DFT results

Ti6FeSi2 (P-62m) by r2SCAN => volume 15.2 Å³/atom